DFT results

Li2NiSi in P4/nmm
functional: DFT (r2SCAN)
cell volume V (Z = 2): 96.80 Å³

Ca2LaPt2 in P2_1/m
functional: DFT (r2SCAN)
cell volume V: 278.8 Å³
number of atoms in the cell: 10

AgLuS2 in R3m
functional: r2SCAN+rVV10
cell volume V (hexagonal axes, Z = 3): 266.5 Å³
volume per atom: 22.21 Å³

SnSi3O8 in C2/m
functional: PET-OMat-S (machine-learned potential)
cell volume V: 217.6 Å³
number of formula units Z: 2

TbNb6Sn6 in P6/mmm
functional: DFT (r2SCAN)
cell volume V: 278.1 Å³
number of atoms in the cell: 13

InB2AsBi2 in Cm
functional: DFT (r2SCAN)
cell volume V (12 atoms): 269.2 Å³
volume per atom: 22.44 Å³

TlCuZn2O4 in I-42m
functional: DFT (r2SCAN)
cell volume V: 212.2 Å³
number of atoms in the cell: 16

Zr3AlN in Cmcm
functional: DFT (PBE)
cell volume V: 351.5 Å³
number of atoms in the cell: 20